Computed values

Crystal & Symmetry & Functional & Result \\
\hline
ZnInAlS$_4$ & No. 82 & DFT-r2SCAN & electric field gradient V$_{zz}$ at S -8.63 ×10²¹ V/m²; S quadrupolar asymmetry parameter η$_Q$ 0.57; modulus of the sulfur nuclear quadrupole coupling e²Qq/h 14.5 MHz; highest ν$_{NQR}$(S) 7.62 MHz \\
YPd$_6$Ga$_4$ & No. 187 & DFT-r2SCAN & electric field gradient V$_{zz}$ at Y -4.94 ×10²¹ V/m²; Y quadrupolar asymmetry parameter η$_Q$ 0.00 \\